First-principles data

Crystal, Symmetry, Method, Result
Sc4BiS2, #63, r²SCAN, cell volume V (Z = 4) 583.8 Å³
V2CO, P63/mmc, r²SCAN, unit cell volume 73.08 Å³; number of formula units Z 2; volume per atom 9.135 Å³
cubic InP, #216, SevenNet-0 (machine-learned potential), conventional cell volume (Z = 4) 211.4 Å³
LuSi2TaO8, I-4m2, SevenNet-l3i5 (machine-learned potential), unit cell volume (24 atoms) 264.3 Å³; volume per atom 11.01 Å³
Sc16Sb15Te, Im-3m, r²SCAN+rVV10, unit cell volume 1611 Å³; number of atoms in the cell 64; volume per atom 25.17 Å³
ZnTe, #181, PET-MAD-S 1.6 (machine-learned potential), conventional cell volume 155.7 Å³; number of atoms in the cell 6
Cs3KPt2H4, P-4m2, WC, cell volume 272.6 Å³; number of formula units Z 1
Cu2Ga2Sn, #164, r²SCAN+rVV10, unit-cell volume 85.73 Å³; number of formula units Z 1; volume per atom 17.15 Å³
CuSn, P6/mmm, LDA, unit-cell volume 109.1 Å³; number of atoms in the cell 6
TiS3, #11, revPBE, unit cell volume (Z = 2) 199.8 Å³
RuIn3, #136, PET-MAD-S 1.6+D3(BJ) (machine-learned potential), unit-cell volume (Z = 4) 351.4 Å³; volume per atom 21.96 Å³
V7Co6B2C6, #175, GGA-PBE, unit cell volume 204.1 Å³; number of atoms in the cell 21
LaMgBN, #129, r²SCAN, unit cell volume (Z = 2) 126.8 Å³
LiCrTe2, #164, r²SCAN, unit cell volume 94.24 Å³; number of formula units Z 1
Ti2VMo3Os, Pnma, r²SCAN, cell volume (Z = 4) 419.4 Å³; volume per atom 14.98 Å³
Ni3Bi2Se2, #167, r²SCAN, unit cell volume (hexagonal axes) 809.8 Å³; number of atoms in the cell 42
LiMnI3, R-3, r²SCAN+U+rVV10, "cell volume V (hexagonal axes, Z = 6) 931.2 Å³"
LaScGa2, #123, r²SCAN, unit cell volume (Z = 1) 89.79 Å³; volume per atom 22.45 Å³
RuVO4, #9, r²SCAN, volume of the unit cell 246.5 Å³; number of formula units Z 4
MoNiGeSi, #11, PET-OMat-S (machine-learned potential), unit-cell volume (Z = 2) 115.8 Å³; volume per atom 14.47 Å³
C28H28CuN14, #2, r²SCAN+rVV10, unit cell volume (Z = 1) 660.3 Å³
Y2TiAlC, #123, LDA, unit cell volume (5 atoms) 95.59 Å³
ScHf3N4, Pm-3m, r²SCAN, cell volume V (Z = 1) 91.92 Å³
CrTaV2O6, #146, HSE, cell volume V (hexagonal axes) 318.0 Å³; number of atoms in the cell 30; volume per atom 10.60 Å³
PdSi, P213, PET-MAD-S 1.6 (machine-learned potential), unit cell volume 113.2 Å³; number of formula units Z 4
AgInSeS, #6, HISS, volume of the conventional unit cell 211.8 Å³; number of formula units Z 2; volume per atom 26.47 Å³
Ca3Nb4O12F2, #166, r²SCAN, "cell volume (hexagonal axes, 63 atoms) 850.5 Å³"
LiBaTeF, #129, r²SCAN+rVV10, volume of the conventional unit cell 194.6 Å³; number of atoms in the cell 8
SrInBi, #156, PET-OMat-S (machine-learned potential), cell volume 108.0 Å³; number of atoms in the cell 3
In2GaAl2N5, #119, GGA-PBEsol, unit-cell volume 249.9 Å³; number of formula units Z 2
Sc8C3N, #166, r²SCAN, "unit cell volume (hexagonal axes, Z = 3) 618.5 Å³"
Y6RuSb2, #189, GGA-PBEsol, cell volume V 235.5 Å³; number of atoms in the cell 9; volume per atom 26.16 Å³